Within r2SCAN and r2SCAN+rVV10, triclinic Ga2ZnTeSe3 (P1) (remark: signs depend on the cell's orientation) is found to have a Pockels tensor component r41 (electronic part) of 3.46 pm/V, a Pockels tensor component r63 (electronic part) of 3.52 pm/V, a Pockels tensor component r52 (electronic part) of 3.43 pm/V, a Pockels tensor component r23 (electronic part) of 0.80 pm/V, a Pockels tensor component r11 (electronic part) of 0.60 pm/V and a Pockels tensor component r53 (electronic part) of 0.49 pm/V. Within r2SCAN and r2SCAN+rVV10, tetragonal NbOCl3 (niobium(V) oxychloride) (P-421m) (remark: signs depend on the cell's orientation) is found to have a Pockels tensor component r63 (electronic part) of -0.07 pm/V and a Pockels tensor component r41 (electronic part) of -0.07 pm/V. rhombohedral VCu3SeS3 (R3m) was studied in r2SCAN (remark: signs depend on the cell's orientation), where its Pockels tensor component r13 (electronic part) equals 0.46 pm/V, its Pockels tensor component r51 (electronic part) equals 0.46 pm/V, its Pockels tensor component r33 (electronic part) equals 0.04 pm/V and its Pockels tensor component r22 (electronic part) equals 0.25 pm/V. orthorhombic Re2O13S2 (Pba2) was studied in r2SCAN and r2SCAN+rVV10 (remark: signs depend on the cell's orientation), where its Pockels tensor component r51 (electronic part) equals -2.64 pm/V, its Pockels tensor component r42 (electronic part) equals -3.39 pm/V, its Pockels tensor component r23 (electronic part) equals -2.74 pm/V, its Pockels tensor component r13 (electronic part) equals -2.29 pm/V and its Pockels tensor component r33 (electronic part) equals 0.49 pm/V.